Mg2ZnSe2S in #36, Ni at the Mg position by r2SCAN with HSE06 band edges -> zero-phonon transition energy for hole capture by the q = -1 defect 2.54 eV, Franck–Condon relaxation energy on hole trapping by the -1 charge state 0.27 eV, mean phonon energy ħω for hole capture at q = -1 31 meV, S (Huang–Rhys, lower bound) for h⁺ capture at q = -1 8.6, crossing-point barrier for nonradiative multiphonon hole capture by the center in charge state -1 4.84 eV, PL peak position for radiative hole capture by the -1 charge state 2.28 eV
BaZr(BO3)2 in R-3, Zr vacancy by r2SCAN with HSE06 band edges -> ZPL energy for electron capture by the -3 charge state 3.38 eV, E_rel (e⁻ capture at q = -3) 1.64 eV, mean phonon energy ħω for electron capture at q = -3 83 meV, classical barrier for nonradiative electron capture in the -3 charge state 0.47 eV, emission maximum assuming radiative electron capture by a center of charge -3 1.75 eV, FWHM at room temperature of the luminescence from electron capture by a centre of charge -3 0.90 eV
tetragonal Ba2YTaO6, N at the O position, site 4e at 0 0 0.26 by r2SCAN with HSE06 band edges -> ZPL energy for electron capture by the 0 charge state 3.07 eV, E_rel (e⁻ capture at q = 0) 1.31 eV, mean phonon energy ħω for electron capture at q = 0 47 meV, lower limit on the Huang–Rhys factor for electron capture by a center of charge 0 27.7, emission maximum assuming radiative electron capture by a center of charge 0 1.76 eV
Zn4V2O9 in P21, Cl on O's site, site 2a at 0.01 0.18 0.08 by r2SCAN with HSE06 band edges (remark: further charges may be stable) -> zero-phonon transition energy for hole capture by the q = 0 defect 2.85 eV, Franck–Condon relaxation energy on hole trapping by the 0 charge state 0.94 eV, mean phonon energy ħω for hole capture at q = 0 73 meV, S (Huang–Rhys, lower bound) for h⁺ capture at q = 0 12.9, crossing-point barrier for nonradiative multiphonon hole capture by the center in charge state 0 0.97 eV, PL peak position for radiative hole capture by the 0 charge state 1.91 eV
GeSeS in #14, Cr at the Ge position by r2SCAN+rVV10 with HSE06 band edges -> zero-phonon transition energy for hole capture by the q = -1 defect 1.51 eV, Franck–Condon relaxation energy on hole trapping by the -1 charge state 0.52 eV, mean phonon energy ħω for hole capture at q = -1 17 meV, crossing-point barrier for nonradiative multiphonon hole capture by the center in charge state -1 0.47 eV, PL peak position for radiative hole capture by the -1 charge state 0.99 eV, spectral width of the emission at room temperature (h⁺ capture, initial q = -1) 0.39 eV
P4ON6 in #58, S at the N position, site 8h at 0.18 0.88 0.3 by r2SCAN with HSE06 band edges (remark: further charges may be stable) -> zero-phonon transition energy for hole capture by the q = -1 defect 3.17 eV, Franck–Condon relaxation energy on hole trapping by the -1 charge state 1.23 eV, mean phonon energy ħω for hole capture at q = -1 66 meV, S (Huang–Rhys, lower bound) for h⁺ capture at q = -1 18.6, crossing-point barrier for nonradiative multiphonon hole capture by the center in charge state -1 0.76 eV, PL peak position for radiative hole capture by the -1 charge state 1.94 eV
rock salt CaS, interstitial S by r2SCAN with HSE06 band edges -> ZPL energy for electron capture by the +1 charge state 2.95 eV, E_rel (e⁻ capture at q = +1) 0.48 eV, mean phonon energy ħω for electron capture at q = +1 38 meV, lower limit on the Huang–Rhys factor for electron capture by a center of charge +1 12.7, classical barrier for nonradiative electron capture in the +1 charge state 3.16 eV, emission maximum assuming radiative electron capture by a center of charge +1 2.46 eV
YAG (Y3Al5O12) in Ia-3d, Zr on Al's site, site 16a at 0 0 0 by DD-RSH-CAM (remark: further charges may be stable) -> zero-phonon transition energy for hole capture by the q = 0 defect 7.19 eV, Franck–Condon relaxation energy on hole trapping by the 0 charge state 1.33 eV, mean phonon energy ħω for hole capture at q = 0 65 meV, S (Huang–Rhys, lower bound) for h⁺ capture at q = 0 20.4, crossing-point barrier for nonradiative multiphonon hole capture by the center in charge state 0 6.49 eV, PL peak position for radiative hole capture by the 0 charge state 5.87 eV
CdBeTe2 in #122, Cd-on-Te antisite by r2SCAN+rVV10 with HSE06 band edges -> ZPL energy for electron capture by the +1 charge state 1.63 eV, E_rel (e⁻ capture at q = +1) 0.38 eV, mean phonon energy ħω for electron capture at q = +1 23 meV, lower limit on the Huang–Rhys factor for electron capture by a center of charge +1 16.6, classical barrier for nonradiative electron capture in the +1 charge state 1.02 eV, emission maximum assuming radiative electron capture by a center of charge +1 1.25 eV
TiO2-II in #60, interstitial O by r2SCAN with HSE06 band edges -> ZPL energy for electron capture by the +2 charge state 2.98 eV, classical barrier for nonradiative electron capture in the +2 charge state 0.05 eV
monoclinic GaAlO3 in C2/m, Mg on Al's site by HSE06 hybrid DFT (remark: further charges may be stable) -> ZPL energy for electron capture by the 0 charge state 4.53 eV, E_rel (e⁻ capture at q = 0) 1.31 eV, mean phonon energy ħω for electron capture at q = 0 66 meV, lower limit on the Huang–Rhys factor for electron capture by a center of charge 0 20.0, classical barrier for nonradiative electron capture in the 0 charge state 1.97 eV, emission maximum assuming radiative electron capture by a center of charge 0 3.22 eV
chalcopyrite BeSnAs2 in I-42d, Cr on Sn's site by r2SCAN with HSE06 band edges -> ZPL energy for electron capture by the 0 charge state 0.80 eV, E_rel (e⁻ capture at q = 0) 0.19 eV, mean phonon energy ħω for electron capture at q = 0 32 meV, lower limit on the Huang–Rhys factor for electron capture by a center of charge 0 6.0, classical barrier for nonradiative electron capture in the 0 charge state 0.48 eV, emission maximum assuming radiative electron capture by a center of charge 0 0.61 eV
β-Ga2O3 in #12, Pb at the Ga position, site 4i at 0.34 0 0.19 by r2SCAN with HSE06 band edges -> zero-phonon transition energy for hole capture by the q = 0 defect 3.31 eV, Franck–Condon relaxation energy on hole trapping by the 0 charge state 1.18 eV, mean phonon energy ħω for hole capture at q = 0 61 meV, S (Huang–Rhys, lower bound) for h⁺ capture at q = 0 19.2, PL peak position for radiative hole capture by the 0 charge state 2.13 eV
alpha-ZnP2, Ge at the P position, site 8b at 0.18 0.7 0.44 by r2SCAN with HSE06 band edges -> ZPL energy for electron capture by the 0 charge state 1.28 eV, E_rel (e⁻ capture at q = 0) 0.17 eV, mean phonon energy ħω for electron capture at q = 0 28 meV, lower limit on the Huang–Rhys factor for electron capture by a center of charge 0 6.1, classical barrier for nonradiative electron capture in the 0 charge state 1.83 eV, emission maximum assuming radiative electron capture by a center of charge 0 1.11 eV
KNa2YSi6O15 in Imma, Al on Si's site, site 16j at 0.17 0.15 0.47 by r2SCAN with HSE06 band edges -> ZPL energy for electron capture by the 0 charge state 5.16 eV, E_rel (e⁻ capture at q = 0) 1.28 eV, mean phonon energy ħω for electron capture at q = 0 68 meV, lower limit on the Huang–Rhys factor for electron capture by a center of charge 0 18.8, classical barrier for nonradiative electron capture in the 0 charge state 2.92 eV, emission maximum assuming radiative electron capture by a center of charge 0 3.87 eV
ZnSiAsP in #24, Nb at the Si position by r2SCAN with HSE06 band edges -> ZPL energy for electron capture by the +1 charge state 1.19 eV, E_rel (e⁻ capture at q = +1) 0.08 eV, emission maximum assuming radiative electron capture by a center of charge +1 1.10 eV, FWHM at room temperature of the luminescence from electron capture by a centre of charge +1 0.15 eV
ZnSe, Ru at the Zn position by HSE06 hybrid DFT -> ZPL energy for electron capture by the +1 charge state 1.41 eV, E_rel (e⁻ capture at q = +1) 0.36 eV, mean phonon energy ħω for electron capture at q = +1 23 meV, lower limit on the Huang–Rhys factor for electron capture by a center of charge +1 16.0, classical barrier for nonradiative electron capture in the +1 charge state 0.77 eV, emission maximum assuming radiative electron capture by a center of charge +1 1.05 eV
rock-salt SrTe in Fm-3m, interstitial Te by r2SCAN+rVV10 with HSE06 band edges -> ZPL energy for electron capture by the +1 charge state 2.12 eV, E_rel (e⁻ capture at q = +1) 0.27 eV, mean phonon energy ħω for electron capture at q = +1 16 meV, lower limit on the Huang–Rhys factor for electron capture by a center of charge +1 17.3, classical barrier for nonradiative electron capture in the +1 charge state 3.12 eV, emission maximum assuming radiative electron capture by a center of charge +1 1.85 eV
Bi3In5S12 in #12, Pr at the Bi position, site 4i at 0.32 0 0.77 by r2SCAN with HSE06 band edges -> zero-phonon transition energy for hole capture by the q = +1 defect 1.06 eV
Y3Ga5O12 in #230, O vacancy by r2SCAN with HSE06 band edges (remark: further charges may be stable) -> zero-phonon transition energy for hole capture by the q = +1 defect 2.80 eV, Franck–Condon relaxation energy on hole trapping by the +1 charge state 1.39 eV, mean phonon energy ħω for hole capture at q = +1 43 meV, S (Huang–Rhys, lower bound) for h⁺ capture at q = +1 32.3, crossing-point barrier for nonradiative multiphonon hole capture by the center in charge state +1 0.35 eV, PL peak position for radiative hole capture by the +1 charge state 1.40 eV
cubic pyrochlore Y2Ge2O7, O vacancy, site 48f at 0.42 0.12 0.12 by r2SCAN with HSE06 band edges (remark: further charges may be stable) -> zero-phonon transition energy for hole capture by the q = 0 defect 3.36 eV, Franck–Condon relaxation energy on hole trapping by the 0 charge state 1.38 eV, mean phonon energy ħω for hole capture at q = 0 52 meV, S (Huang–Rhys, lower bound) for h⁺ capture at q = 0 26.4, crossing-point barrier for nonradiative multiphonon hole capture by the center in charge state 0 0.72 eV, PL peak position for radiative hole capture by the 0 charge state 1.99 eV
beta-K2CO3, interstitial Li by r2SCAN with HSE06 band edges (remark: further charges may be stable) -> zero-phonon transition energy for hole capture by the q = 0 defect 4.98 eV, Franck–Condon relaxation energy on hole trapping by the 0 charge state 3.08 eV, PL peak position for radiative hole capture by the 0 charge state 1.90 eV, spectral width of the emission at room temperature (h⁺ capture, initial q = 0) 1.24 eV
C in #227, lattice vacancy by DD-RSH-CAM -> ZPL energy for electron capture by the 0 charge state 3.34 eV, mean phonon energy ħω for electron capture at q = 0 123 meV
K2NiF4-type Ca2GeO4, O vacancy, site 4e at 0 0 0.16 by r2SCAN with HSE06 band edges (remark: further charges may be stable) -> zero-phonon transition energy for hole capture by the q = 0 defect 2.82 eV, Franck–Condon relaxation energy on hole trapping by the 0 charge state 2.24 eV, mean phonon energy ħω for hole capture at q = 0 32 meV, S (Huang–Rhys, lower bound) for h⁺ capture at q = 0 70.8, crossing-point barrier for nonradiative multiphonon hole capture by the center in charge state 0 0.04 eV
cubic HfV2O7 in #205, interstitial H by r2SCAN with HSE06 band edges -> zero-phonon transition energy for hole capture by the q = 0 defect 3.34 eV, Franck–Condon relaxation energy on hole trapping by the 0 charge state 1.01 eV, mean phonon energy ħω for hole capture at q = 0 100 meV, S (Huang–Rhys, lower bound) for h⁺ capture at q = 0 10.1, crossing-point barrier for nonradiative multiphonon hole capture by the center in charge state 0 1.34 eV, PL peak position for radiative hole capture by the 0 charge state 2.33 eV
Mg2Cd2Te3Se in #5, Se vacancy by r2SCAN+rVV10 with HSE06 band edges -> zero-phonon transition energy for hole capture by the q = +1 defect 1.45 eV, Franck–Condon relaxation energy on hole trapping by the +1 charge state 1.00 eV, mean phonon energy ħω for hole capture at q = +1 14 meV, S (Huang–Rhys, lower bound) for h⁺ capture at q = +1 69.9, crossing-point barrier for nonradiative multiphonon hole capture by the center in charge state +1 0.05 eV
OsSbSe in P21/c, Sb vacancy by r2SCAN with HSE06 band edges -> zero-phonon transition energy for hole capture by the q = -2 defect 1.18 eV, Franck–Condon relaxation energy on hole trapping by the -2 charge state 0.07 eV, PL peak position for radiative hole capture by the -2 charge state 1.11 eV, spectral width of the emission at room temperature (h⁺ capture, initial q = -2) 0.14 eV
Ba2LaTaO6 in P21/c, O vacancy, site 4e at 0.2 0.0 0.27 by r2SCAN with HSE06 band edges (remark: further charges may be stable) -> zero-phonon transition energy for hole capture by the q = +1 defect 3.59 eV, Franck–Condon relaxation energy on hole trapping by the +1 charge state 0.96 eV, mean phonon energy ħω for hole capture at q = +1 48 meV, S (Huang–Rhys, lower bound) for h⁺ capture at q = +1 20.1, crossing-point barrier for nonradiative multiphonon hole capture by the center in charge state +1 1.80 eV, PL peak position for radiative hole capture by the +1 charge state 2.63 eV
LiTiF5 in #15, Pm at the Li position by r2SCAN with HSE06 band edges (remark: further charges may be stable) -> zero-phonon transition energy for hole capture by the q = +1 defect 5.10 eV, Franck–Condon relaxation energy on hole trapping by the +1 charge state 0.78 eV, mean phonon energy ħω for hole capture at q = +1 71 meV, S (Huang–Rhys, lower bound) for h⁺ capture at q = +1 11.0, crossing-point barrier for nonradiative multiphonon hole capture by the center in charge state +1 5.96 eV, PL peak position for radiative hole capture by the +1 charge state 4.32 eV
Ba4TiN4 in #2, S at the N position, site 2i at 0.08 0.64 0.14 by r2SCAN with HSE06 band edges (remark: further charges may be stable) -> zero-phonon transition energy for hole capture by the q = 0 defect 1.28 eV, Franck–Condon relaxation energy on hole trapping by the 0 charge state 0.38 eV, mean phonon energy ħω for hole capture at q = 0 33 meV, PL peak position for radiative hole capture by the 0 charge state 0.90 eV
tetragonal BiOCl, N at the O position by r2SCAN+rVV10 with HSE06 band edges -> ZPL energy for electron capture by the 0 charge state 2.64 eV, E_rel (e⁻ capture at q = 0) 0.70 eV, mean phonon energy ħω for electron capture at q = 0 30 meV, lower limit on the Huang–Rhys factor for electron capture by a center of charge 0 23.0, classical barrier for nonradiative electron capture in the 0 charge state 1.33 eV, emission maximum assuming radiative electron capture by a center of charge 0 1.93 eV
Pb2ZrTiO6 in #107, O vacancy, site 2a at 0 0 0.45 by r2SCAN with HSE06 band edges (remark: further charges may be stable) -> zero-phonon transition energy for hole capture by the q = 0 defect 2.66 eV, Franck–Condon relaxation energy on hole trapping by the 0 charge state 0.79 eV, mean phonon energy ħω for hole capture at q = 0 40 meV, crossing-point barrier for nonradiative multiphonon hole capture by the center in charge state 0 1.12 eV, PL peak position for radiative hole capture by the 0 charge state 1.88 eV, spectral width of the emission at room temperature (h⁺ capture, initial q = 0) 0.52 eV